Computed values

crystal	symmetry	theory	result
NbCu2	P63/mmc	r²SCAN	volume of the unit cell (12 atoms) 162.6 Å³
SnGeO4	Cmmm, orthorhombic	SevenNet-0 (machine-learned potential)	unit cell volume 133.8 Å³; number of formula units Z 2
Te4I	R-3m, rhombohedral	rev-vdW-DF2	volume of the unit cell (hexagonal axes) 504.3 Å³; number of formula units Z 3
hcp Co	P63/mmc, hexagonal	PBEsol	unit-cell volume 20.75 Å³; number of atoms in the cell 2; volume per atom 10.38 Å³
KO4Cl	I-42m, tetragonal	r²SCAN	conventional cell volume (12 atoms) 201.4 Å³
3R-WS2	R3m, rhombohedral	LDA	cell volume (hexagonal axes) 152.0 Å³; number of formula units Z 3
NpPd2As2	I4/mmm, tetragonal	r²SCAN	unit cell volume 188.8 Å³; number of atoms in the cell 10
SrCu2	Imma, orthorhombic	r²SCAN	unit cell volume (Z = 4) 247.9 Å³
Ti2TaNbN4	I4/mmm	mBEEF	volume of the conventional unit cell (16 atoms) 160.2 Å³
coesite (SiO2)	C2/c	r2SCAN0	unit-cell volume (48 atoms) 542.9 Å³
Sc4NbV3Si4	I-42m, tetragonal	PBEsol	conventional cell volume 398.5 Å³; number of atoms in the cell 24
La3AlGe	Pmc21	r²SCAN	unit cell volume 301.4 Å³; number of formula units Z 2; volume per atom 30.14 Å³